DFT results

Task: estimate the r2SCAN shifted to the HSE06 gap result for Ho3Na3TeS8 [#166] (remark: 4f levels left out).
Answer: calculated offset of the absorption onset above the band gap 0.22 eV, photon energy at which the direct absorption coefficient reaches 10 μm⁻¹ 2.74 eV, absorption coefficient at 589 nm from direct transitions 0.00 per μm and theoretical maximum power conversion efficiency of a 0.5 μm thick solar cell from direct absorption 8.6 %

Q: What does r2SCAN+rVV10 give for C14H20N2O [#2]?
A: The elastic stiffness constant C45 is 0.1 GPa, the elastic stiffness constant C46 is 1.0 GPa and the elastic stiffness constant C56 is -0.6 GPa.

Q: What does HSE06@PBE give for Se_{Te} (6-fold site) in a sheet of As4S3Te3 (1/6 substitution) (remark: doubtful)?
A: The conduction band minimum below the vacuum level is 4.67 eV.

Q: What does DFT-r2SCAN give for the (100) surface of Zn2PN3 [Cmc21] (ending in Zn over N, from the bulk band edges)?
A: The surface ionization potential is 5.38 eV.

Experimentally, CuI (F-43m) has a Debye temperature of 181 K (zincblende).
Q: What does r2SCANh give for zincblende copper(I) iodide?
A: The Debye temperature (ΘD) is 181 K.

Q: What does r2SCAN+D4 give for the (10-1) titanium tritelluride surface [#11]?
A: The work function Φ is 4.52 eV.

Task: estimate the DFT-r2SCAN result for Rh3MnSr2Ge4 [#115].
Answer: elastic stiffness constant C11 132 GPa, elastic stiffness constant C12 65.4 GPa, elastic stiffness constant C13 86.8 GPa, elastic stiffness constant C33 127 GPa, elastic stiffness constant C44 48.7 GPa and elastic stiffness constant C66 17.5 GPa

Task: estimate the N12 result for Ti2BC [#38].
Answer: average volume per atom 9.5 Å³/atom